Calculated properties

Pnma SrCaGe(101) on a Pbcn BiVO4(001) substrate was studied in r²SCAN+rVV10 with HSE06 band edges, where its valence band discontinuity ΔE_v (positive if higher in the film) equals 2.98 eV.
F-43m CdSe(110) on an I-42d CuGaTe2(110) substrate was studied in r²SCAN+rVV10 with HSE06 band edges, where its valence band discontinuity ΔE_v (positive if higher in the film) equals -1.06 eV and its conduction band discontinuity ΔE_c (positive if higher in the film) equals -0.87 eV.
Pnma LaScO3(001) on a Fm-3m PbS(110) substrate was studied in r²SCAN+rVV10 with HSE06 band edges, where its valence band discontinuity ΔE_v (positive if higher in the film) equals -2.26 eV.
P41212 TeO2(110) on R-3m YOF(0001) was studied in r²SCAN+rVV10 with HSE06 band edges, where its valence band discontinuity ΔE_v (positive if higher in the film) equals 0.531 eV and its conduction band discontinuity ΔE_c (positive if higher in the film) equals -2.00 eV.
Within r²SCAN+rVV10 with dielectric-dependent hybrid r²SCAN band edges, F-43m AlP(110) on an I-42d ZnSiAs2(110) substrate, coincidence cell 2 (remark: this method missed its lab check) is found to have a valence band discontinuity ΔE_v (positive if higher in the film) of -1.03 eV and a conduction band discontinuity ΔE_c (positive if higher in the film) of -0.25 eV.
I-42d CuAlS2(103) on an I-42d CuInS2(103) substrate was studied in r²SCAN+rVV10 with HSE06 band edges, where its valence band discontinuity ΔE_v (positive if higher in the film) equals -0.329 eV and its conduction band discontinuity ΔE_c (positive if higher in the film) equals 1.62 eV.
Within r²SCAN+rVV10 with HSE06 band edges, R-3 Y6WO12(10-11) on a P6_3/mmc BN(0001) substrate is found to have a valence band discontinuity ΔE_v (positive if higher in the film) of -0.24 eV and a conduction band discontinuity ΔE_c (positive if higher in the film) of -1.34 eV.
Fm-3m Li2O(111) on F-43m BP(111)B was studied in r²SCAN+rVV10 with HSE06 band edges, where its valence band discontinuity ΔE_v (positive if higher in the film) equals -2.60 eV and its conduction band discontinuity ΔE_c (positive if higher in the film) equals 2.11 eV.
I-42d CdSnP2(110) on a P-4m2 AlInAs2(112) [zincblende (110)] substrate, coincidence cell 2 was studied in r²SCAN+rVV10 with dielectric-dependent hybrid r²SCAN band edges (remark: not checked against measurements), where its valence band discontinuity ΔE_v (positive if higher in the film) equals -0.12 eV and its conduction band discontinuity ΔE_c (positive if higher in the film) equals -0.42 eV.
Within r²SCAN+rVV10 with HSE06 band edges, F-43m CdSe(110) on a Pnma GdAlO3(100) substrate, coincidence cell 2 (remark: 4f levels left out) is found to have a valence band discontinuity ΔE_v (positive if higher in the film) of 2.18 eV and a conduction band discontinuity ΔE_c (positive if higher in the film) of -3.27 eV.
F-43m GaAs(100) on I-4 Hg2GeSe4(001) was studied in r²SCAN+rVV10 with HSE06 band edges, where its valence band discontinuity ΔE_v (positive if higher in the film) equals 1.48 eV and its conduction band discontinuity ΔE_c (positive if higher in the film) equals 1.66 eV.
Within r²SCAN+rVV10 with HSE06 band edges, P2_1/m Bi2In4S9(001) on a Fm-3m CeO2(110) substrate is found to have a valence band discontinuity ΔE_v (positive if higher in the film) of 1.75 eV.
Within r²SCAN+rVV10 with HSE06 band edges, Cmce FeSi2(110) on an I4/mcm SrS2(100) substrate is found to have a valence band discontinuity ΔE_v (positive if higher in the film) of 0.665 eV and a conduction band discontinuity ΔE_c (positive if higher in the film) of -0.0878 eV.
P4_2/mnm GeO2(100) on a P2_1/c ZrO2(110) substrate was studied in r²SCAN+rVV10 with HSE06 band edges, where its valence band discontinuity ΔE_v (positive if higher in the film) equals -0.74 eV and its conduction band discontinuity ΔE_c (positive if higher in the film) equals -2.19 eV.
Within r²SCAN+rVV10 with HSE06 band edges, R-3 CrI3(0001) on a P6_3mc CdS(10-10) substrate is found to have a valence band discontinuity ΔE_v (positive if higher in the film) of 0.20 eV and a conduction band discontinuity ΔE_c (positive if higher in the film) of -0.51 eV.
P63mc GaN(0001)A on R-3m YOF(0001) was studied in r²SCAN+rVV10 with HSE06 band edges, where its valence band discontinuity ΔE_v (positive if higher in the film) equals 0.41 eV and its conduction band discontinuity ΔE_c (positive if higher in the film) equals -3.05 eV.
Fm-3m LiF(100) on an I-42d AgAlS2(101) substrate was studied in r²SCAN+rVV10 with HSE06 band edges, where its valence band discontinuity ΔE_v (positive if higher in the film) equals -5.16 eV and its conduction band discontinuity ΔE_c (positive if higher in the film) equals 3.50 eV.
Within r²SCAN+rVV10 with HSE06 band edges, C2/c PaCl5(110) on Fd-3m Si(111) is found to have a valence band discontinuity ΔE_v (positive if higher in the film) of -2.32 eV and a conduction band discontinuity ΔE_c (positive if higher in the film) of 0.07 eV.
C2/c Ba2ZnO3(010) on a F-43m InP(110) substrate was studied in r²SCAN+rVV10 with HSE06 band edges, where its valence band discontinuity ΔE_v (positive if higher in the film) equals -0.138 eV and its conduction band discontinuity ΔE_c (positive if higher in the film) equals 2.95 eV.
Within r²SCAN+rVV10 with HSE06 band edges, Pnma Ca3SiO(100) on a F-43m BeS(110) substrate is found to have a valence band discontinuity ΔE_v (positive if higher in the film) of 3.54 eV and a conduction band discontinuity ΔE_c (positive if higher in the film) of 0.0112 eV.
Within r²SCAN+rVV10 with HSE06 band edges, P3221 CaIr2P2(10-10) on Fdd2 TiP2S6(110) is found to have a valence band discontinuity ΔE_v (positive if higher in the film) of 0.766 eV and a conduction band discontinuity ΔE_c (positive if higher in the film) of -0.888 eV.
P6_3mc GaN(10-10) on a Fm-3m CdO(100) substrate was studied in r²SCAN+rVV10 with HSE06 band edges, where its valence band discontinuity ΔE_v (positive if higher in the film) equals 1.14 eV and its conduction band discontinuity ΔE_c (positive if higher in the film) equals 3.46 eV.
Within r²SCAN+rVV10 with HSE06 band edges, I-42m Ag2BaGeS4(110) on a R-3c Al2O3(0001) substrate is found to have a valence band discontinuity ΔE_v (positive if higher in the film) of 3.73 eV and a conduction band discontinuity ΔE_c (positive if higher in the film) of -2.84 eV.
Fm-3m LiF(100) on a P2_13 ZrOS(110) substrate was studied in r²SCAN+rVV10 with HSE06 band edges, where its valence band discontinuity ΔE_v (positive if higher in the film) equals -4.06 eV and its conduction band discontinuity ΔE_c (positive if higher in the film) equals 4.31 eV.
F-43m GaP(110) on I-42d CuGaSe2(110) was studied in r²SCAN+rVV10 with HSE06 band edges, where its valence band discontinuity ΔE_v (positive if higher in the film) equals -0.19 eV and its conduction band discontinuity ΔE_c (positive if higher in the film) equals 0.65 eV.
Within r²SCAN+rVV10 with HSE06 band edges, Fd-3m La2Zr2O7(110) on an I-42d CuAlSe2(110) substrate is found to have a valence band discontinuity ΔE_v (positive if higher in the film) of -2.23 eV and a conduction band discontinuity ΔE_c (positive if higher in the film) of 1.01 eV.
R-3m KNdS2(10-14) on R-3c AlF3(11-20) was studied in r²SCAN+rVV10 with HSE06 band edges (remark: 4f levels left out), where its valence band discontinuity ΔE_v (positive if higher in the film) equals 6.05 eV and its conduction band discontinuity ΔE_c (positive if higher in the film) equals -1.63 eV.
Within r²SCAN+rVV10 with HSE06 band edges, R-3c Al2O3(0001) on P63/mmc MoSe2(0001) is found to have a valence band discontinuity ΔE_v (positive if higher in the film) of -2.50 eV and a conduction band discontinuity ΔE_c (positive if higher in the film) of 4.30 eV.
I4/mmm CaO2(001) on Fd-3m Si(111) was studied in r²SCAN+rVV10 with HSE06 band edges, where its valence band discontinuity ΔE_v (positive if higher in the film) equals -0.685 eV and its conduction band discontinuity ΔE_c (positive if higher in the film) equals 3.31 eV.
Within r²SCAN+rVV10 with HSE06 band edges, Fm-3m Xe(110) on a R-3m RbTbS2(10-14) substrate (remark: 4f levels left out) is found to have a valence band discontinuity ΔE_v (positive if higher in the film) of -2.97 eV and a conduction band discontinuity ΔE_c (positive if higher in the film) of 0.876 eV.
Pnma GeSe(100) on a Fm-3m SrO(100) substrate, coincidence cell 2 was studied in r²SCAN+rVV10 with HSE06 band edges, where its valence band discontinuity ΔE_v (positive if higher in the film) equals 1.65 eV and its conduction band discontinuity ΔE_c (positive if higher in the film) equals -1.80 eV.
Within r²SCAN+rVV10 with HSE06 band edges, C2/c ZnSiO3(110) on an I-42d CuInS2(101) substrate is found to have a valence band discontinuity ΔE_v (positive if higher in the film) of -2.99 eV and a conduction band discontinuity ΔE_c (positive if higher in the film) of 1.37 eV.